| compound | space group | system | functional | remark | result |
|---|---|---|---|---|---|
| Zr3WN4 | Pmm2 | - | DFT (LDA) | - | density of states within about 0.2 eV of the Fermi energy 0.393 states/eV per atom |
| AlV<sub>2</sub> | Cmcm | - | TM | - | density of states within about 0.2 eV of the Fermi energy 0.875 states/eV per atom |
| NiPtRuV | Pmmm | - | DFT-PBEsol | - | density of states within about 0.2 eV of the Fermi energy 0.953 states/eV per atom; mean Fermi velocity ⟨v<sub>F</sub>⟩ 2.738 10⁵ m/s |
| Co<sub>2</sub>GaHf<sub>2</sub>InIr<sub>2</sub> | P-4m2 | -2% equibiaxial strain in (001) | OFR2 | - | density of states within about 0.2 eV of the Fermi energy 0.681 states/eV per atom |
| L12 CrPd<sub>3</sub> | - | - | DFT (r2SCAN) | not the ground state | density of states within about 0.2 eV of the Fermi energy 1.386 states/eV per atom; mean Fermi velocity ⟨v<sub>F</sub>⟩ 2.580 10⁵ m/s; spin polarisation in the vicinity of the Fermi level 53.86 %; largest on-site spin moment 3.443 μB |
| Mg<sub>3</sub>Pt<sub>4</sub>Zn | I4/mmm | - | DFT-PBEsol | - | density of states within about 0.2 eV of the Fermi energy 0.231 states/eV per atom; polycrystalline shear modulus in the Voigt-Reuss-Hill approximation 66.96 GPa; VRH-averaged elastic modulus E 175.1 GPa; elastic constant C<sub>11</sub> 228.2 GPa; elastic constant C<sub>12</sub> 111.5 GPa; elastic constant C<sub>13</sub> 128.3 GPa |
| AgH | P6<sub>3</sub>/mmc | - | DFT (LDA) | - | density of states within about 0.2 eV of the Fermi energy 0.148 states/eV per atom |
| Al<sub>2</sub>F<sub>5</sub>Pd | P4/mmm | in the PdTl<sub>2</sub>F<sub>5</sub> lattice | DFT (r2SCAN) | - | density of states within about 0.2 eV of the Fermi energy 0.066 states/eV per atom |